Simulation summary

Formula, Symmetry, Case, Method, Remark, Result
monoclinic In2CuAgTe2Se2, "C2, No. 5", -, r2SCAN+SOC, "The undoped crystal's own electrons and holes change the coefficient by 10 μV/K or more up to 10¹⁸ per cm³ at 300 K, up to 10¹⁹ at 600 K and up to 10²⁰ at 900 K, and the second set's often at heavier doping and lower temperature too. Those values, of which some even have their sign reversed, hang on the gap, and on giving electrons and holes the same relaxation time. r2SCAN usually makes a gap too narrow. HSE06 gives these bands a gap of 0.65 eV", relaxation-time-normalized electrical conductivity of the undoped crystal at 300 K 0.057 ×10¹⁸ per Ω m s; relaxation-time-normalized electrical conductivity of the undoped crystal at 600 K 0.53 ×10¹⁸ per Ω m s; relaxation-time-normalized electrical conductivity of the undoped crystal at 900 K 1.4 ×10¹⁸ per Ω m s
triclinic C17H14O3, "P-1, No. 2", -, r2SCAN+rVV10, -, formation energy relative to the convex hull 227 meV atom⁻¹; cohesive energy per atom 5.20 eV atom⁻¹; ρ 1.44 g/cc
tetragonal In4BiTe3, "I4/mmm, No. 139", -, "r2SCAN+rVV10, for the best-conducting or the mean polarisation", above a zero of ε1 at 1.38 eV that is too damped to count, energy ħω_pl of the lowest plasma resonance (highest-conductivity or mean polarisation) 14.02 eV
monoclinic Sc7O2N5, "C2/m, No. 12", "wavelength: 633, thickness: 10", DFT-PBEsol, -, plasma energy (minimum over polarisation directions) 4.54 eV; second-highest principal plasma energy divided by the highest 0.94; width of the transparency window above the lowest plasmon 0.78 eV; spectral reflectance at 633 nm 4 %; plasmonic quality factor −ε1/ε2 at 633 nm 0.00; lightness L* 33
Cs2Mg3Zr2S8, P-1, -, DFT-r2SCAN, -, frequency of the lowest Γ-point optical mode (negative values denote imaginary frequencies) -41.04 1/cm; mean high-frequency relative permittivity 4.579; static refractive index n(0) averaged over directions 2.140
cubic ScLa3O, "Pm-3m, No. 221", -, r2SCAN+rVV10, -, G-modulus 31.7 GPa; E-modulus 80.7 GPa; Poisson's ratio (μ) 0.27; ρ 5.97 g/cc; bulk modulus of elasticity 59.5 GPa; universal elastic anisotropy (AU) 0.11
Fm-3m Pt(110)/P21/m Bi2In4S9(001) interface, -, -, r2SCAN+rVV10 with HSE06 band edges, this method failed a lab check: a barrier's change between two metals on one substrate, EF − Ev at the interface 1.46 eV
a-Al0.6Ta0.4O1.9/4H-SiC gate stack, -, -, r2SCAN with hybrid band edges, a learned potential made the glass, "valence band offset (VBO, hole barrier) 2.584 eV"
monoclinic NaCs2PO4, "P21/m, No. 11", -, DFT-r2SCAN, -, r2SCAN Eg w/o SOC 5.31 eV
monoclinic Au3AgPd6, "P21/m, No. 11", -, DFT-r2SCAN, -, closest Pd–Pd contact distance 2.76 Å; first-neighbor distance r(Pd–Au) 2.77 Å; first-neighbor distance r(Ag–Au) 2.78 Å
tetragonal CoIr2MgC, "P4/mmm, No. 123", -, PBEsol+DMFT, -, maximum dynamically screened moment of a d shell in the paramagnetic state 0.823 μB; maximum instantaneous local moment of a d shell 1.541 μB; effective mass enhancement 2.145
tetragonal IrLaCaSr2, "P4/mmm, No. 123", -, DFT-r2SCAN, -, ε2^inter(0.5 eV) 31; ε2^inter(0.75 eV) 34; ε2^inter(1 eV) 28; ε2^inter(1.25 eV) 19; ε2^inter(1.5 eV) 16; ε2^inter(2 eV) 11